Within r2SCAN meta-GGA, BaTi<sub>2</sub>Nb<sub>2</sub>O<sub>6</sub> (#123) is found to have a magnetic moment of 0.00 μB per formula unit.
Within r2SCAN meta-GGA, AuInGa<sub>2</sub>As<sub>2</sub>Te<sub>2</sub> (#115) is found to have a net moment per formula unit of 0.00 μB.
Within r2SCAN meta-GGA, Hf3Zr3N (R3) is found to have a total magnetic moment per formula unit of 0.00 μB.
Hf6TiN8 (P-1) was studied in r2SCAN meta-GGA, where its total magnetic moment per formula unit equals 0.00 Bohr magnetons.
MoMn5 (C2/m) was studied in DFT (PBEsol) (remark: another spin order may be lower), where its magnetic moment equals 4.87 μB/formula unit.
Hf<sub>2</sub>Co<sub>3</sub>Ni<sub>4</sub> (#69) was studied in r2SCAN meta-GGA (remark: the magnetic order is undecided), where its total spin moment equals 0.00 μB per formula unit.
Nb2GaSb3 (P-4m2) was studied in r2SCAN meta-GGA, where its total magnetic moment equals 0.00 μB per formula unit.
MnRhCoGe (#216) was studied in v2-sregTM, where its net moment equals 5.00 μB/formula unit.
TiReSi (#189) was studied in r2SCAN meta-GGA, where its magnetic moment per formula unit equals 0.00 μB.
Within r2SCAN meta-GGA, Nb<sub>4</sub>GaB (#124) is found to have a total magnetic moment of 0.00 μB per formula unit.
Ag2ScRuO5 (Pnma) was studied in r2SCAN meta-GGA, where its total spin moment equals 0.00 μB per formula unit.
Ni<sub>3</sub>Al<sub>2</sub>TiO<sub>8</sub> (#26) was studied in r2SCAN meta-GGA (remark: another spin order may be lower), where its magnetic moment equals 6.01 μB per formula unit.
Within r2SCANh, Y4Bi4Sn6RuWO28 (P1) is found to have a net moment per formula unit of 0.00 μB.
Within WC, GdTlSe2 (R-3m) (remark: other calculations of this phase find no net moment) is found to have a net magnetic moment of 7.0 μB per formula unit.
Co<sub>2</sub>Ni<sub>3</sub> (#12) was studied in optB86b-vdW, where its magnetic moment equals 5.15 μB per formula unit.
LuAlB2O6 (C2/c) was studied in r2SCAN meta-GGA, where its net magnetic moment equals 0.00 μB/formula unit.